Computed values

## BaAuGe in P63/mmc, no. 194
r²SCAN results
ab-plane electron-phonon resistivity at 300 K: 40.53 uOhm cm
phonon-limited electrical resistivity ρc at 300 K: 346.7 uOhm cm
electron-phonon interaction constant lambda: 0.771
300 K electron mean free path: 2.869 nm

## Co4Zn9 in I-43m, no. 217
r²SCAN results
mean linear thermal expansion coefficient at 300 K within the full quasi-harmonic approximation (r2SCAN): 17.3 ×10⁻⁶ K⁻¹
absolute ratio of negative- to positive-Grüneisen mode contributions to thermal expansion at 300 K, calculated with r²SCAN: 0.00 %
absolute deviation of the average CLTE at 300 K from 21 × 10⁻⁶/K, calculated with r²SCAN: 5.2 ×10⁻⁶ K⁻¹

## ordered In1.5Ga0.5O3 in Ia-3, no. 206, point defect Si_{Ga}, in the growth regime where the defect forms most readily
r²SCAN with HSE06 band edges results
remark: further charges may be stable
defect formation energy at the valence band maximum (q = +1): -1.63 eV
defect formation energy at the valence band maximum (q = 0): 1.09 eV

## TiTaSnC in P-6m2, no. 187
r²SCAN results
5p-projected electron count per Sn site in the occupied bands: 2.8
centroid of the occupied Sn 5p PDOS (EF = 0): -4.03 eV
2p-projected electron count per C site in the occupied bands: 3.3
centroid of the occupied C 2p PDOS (EF = 0): -4.53 eV